{"compound": "tetradymite (Bi2Te2S)", "method": "r²SCAN+D4", "density [g cm⁻³]": 7.26, "energy relative to the most stable decomposition products [meV per atom]": -11, "measured": "density = 7.581 g/cm³ (tetradymite, natural mineral)"}
{"compound": "SnLa3O", "space_group": "Cmmm", "method": "r²SCAN+rVV10", "cell volume per atom [Å3/atom]": 26.0}
{"compound": "AgYSb2", "space_group": "P4/nmm", "method": "DFT-r2SCAN", "plasma frequency [eV]": 4.48, "root-mean-square Fermi velocity [×10⁵ m/s]": 8.18, "λ × ρ0 [×10⁻¹⁶ Ω m²]": 23.5, "minimum plasma frequency [eV]": 1.94, "ħω_p (max) [eV]": 5.31, "ρ0λ along the best axis [×10⁻¹⁶ Ω m²]": 17.5}
{"compound": "Ga12PdLa4", "space_group": "Im-3m", "method": "DFT-r2SCAN", "reflectance (λ = 450 nm) [%]": 64, "reflectance (λ = 550 nm) [%]": 70, "reflectance (λ = 633 nm) [%]": 67, "reflectance (λ = 650 nm) [%]": 67}
{"compound": "Heusler alloy TiRu2Ge", "method": "revPBE+D3", "cell volume per atom [Å3/atom]": 13.4}
{"compound": "Sm4Ge3S12", "space_group": "R3c", "method": "DFT-r2SCAN", "remark": "4f levels left out", "energy above the hull (EAH) [meV per atom]": 0.0, "density [g cm⁻³]": 4.70, "measured": "density = 4.73 g/cm³ (hexagonal axes, rhombohedral, calculated from X-ray cell)"}
{"compound": "FeOSe", "space_group": "P2_1/c", "system": "for T = 300 K", "method": "DFT-r2SCAN", "median mean free path of heat carriers [nm]": 14, "median velocity of the phonons responsible for heat conduction [km s⁻¹]": 2.5, "median relaxation time τ of the heat carriers [ps]": 5.4}
{"compound": "MoMnSr2O6", "space_group": "P2_1/c", "method": "r²SCAN+U", "Vzz(Sr) [×10²¹ V/m²]": -3.84, "η of the EFG at Sr": 0.70, "modulus of the strontium nuclear quadrupole coupling e²Qq/h [MHz]": 28.3, "highest Sr NQR frequency [MHz]": 4.53, "Vzz(Mn) [×10²¹ V/m²]": 0.45, "η of the EFG at Mn": 0.34}
{"compound": "hexagonal NbN (10-10)/ErNiSb (110) stack", "method": "r²SCAN+rVV10 with HSE06 band edges", "remark": "this method failed a lab check: a barrier's change between two metals on one substrate; 4f levels left out", "electron injection barrier [eV]": 0.21, "hole injection barrier [eV]": 0.19}
{"compound": "Im-3m Nb(100) on I41/a CaMoO4(001)", "method": "r²SCAN+rVV10 with HSE06 band edges", "remark": "this method failed a lab check: a barrier's change between two metals on one substrate", "electron injection barrier [eV]": 0.344, "hole injection barrier [eV]": 4.48}
{"compound": "Ga8Ir3La3", "space_group": "Immm", "method": "DFT-r2SCAN", "bare intraband plasma frequency ħω_p [eV]": 2.89, "minimum unscreened plasma energy over polarizations [eV]": 2.05, "lowest plasmon frequency [eV]": 13.65, "solar-weighted absorptance of an optically thick sample [%]": 45, "visible transmittance T_vis at a film thickness of 10 nm [%]": 20, "width of the hyperbolic frequency range [eV]": 0.00}
{"compound": "MoTa2Ti6", "space_group": "P-3", "method": "DFT-r2SCAN", "formation energy per atom [eV atom⁻¹]": 0.03}
{"compound": "Ga3La2", "space_group": "Cmcm", "method": "DFT-r2SCAN", "cell volume per atom [Å3/atom]": 25.6}
{"compound": "ScAgBaSe3", "space_group": "P2_1/m", "system": "substitutional strontium impurity at the silver site, growth conditions most conducive to defect formation", "method": "r²SCAN+rVV10 with HSE06 band edges", "defect formation energy at mid-gap [eV]": 2.81}
{"compound": "bilayer with MgAl2S4 on top of antimonene", "method": "r²SCAN+rVV10 with HSE06 band edges", "remark": "this method failed a lab check: barrier for holes", "valence-band edge of antimonene above that of MgAl2S4 [eV]": 1.123}
{"compound": "Pd3Te2", "space_group": "R32", "method": "PBEsol+SOC", "ħω_ph at 50% of cumulative ρ(77 K) [meV]": 11}
{"compound": "Si0.5Al0.34P0.16O1.91 glass", "method": "r²SCAN+rVV10", "remark": "a learned potential made the glass", "density [g cm⁻³]": 2.445, "tensile modulus [GPa]": 74.885, "mean coordination of the cations": 4.088, "mean bond distance [angstrom]": 1.659, "formation energy per atom [eV atom⁻¹]": -2.910}
{"compound": "C14H10CdN2O5", "space_group": "P2/c", "method": "r²SCAN+rVV10 shifted to the HSE06 gap", "E_onset (direct absorption, α = 1/μm) [eV]": 3.09, "calculated absorption threshold measured from the band-gap energy [eV]": 0.23, "E_onset (direct absorption, α = 10/μm) [eV]": 3.47, "linear absorption coefficient (direct transitions, 589 nm) [per μm]": 0.00, "ideal solar cell efficiency for a 0.5 μm thick absorber with direct absorption only [%]": 3.1}
{"compound": "BaCs6Br8", "space_group": "R-3", "method": "r²SCAN+rVV10", "energy separation between the two highest valence bands [eV]": 0.00}
{"compound": "C10H16Cl5Cu3N4Se2", "space_group": "C2/c", "method": "DFT-HSE06", "calculated minimum direct band gap [eV]": 1.71, "calculated E_gap with SO coupling [eV]": 1.65}
{"compound": "HfIr2In", "space_group": "Fm-3m", "method": "PET-OMAD-S (machine-learned potential)", "cell volume per atom [Å3/atom]": 16.8}
{"compound": "Heusler AlMnPd2", "space_group": "Fm-3m", "method": "DFT-r2SCAN", "B0 [GPa]": 155}
{"compound": "AlFe8Ta3", "space_group": "P3m1", "method": "DFT-r2SCAN", "magnetic moment per atom [μB/atom]": 1.31}
{"compound": "Zn23Y6", "space_group": "Fm-3m", "system": "neutral vacancy on the zinc sublattice, 32f (0.12, 0.12, 0.12), under zinc-rich growth conditions", "method": "DFT-r2SCAN", "defect formation enthalpy ΔHf [eV]": 0.76}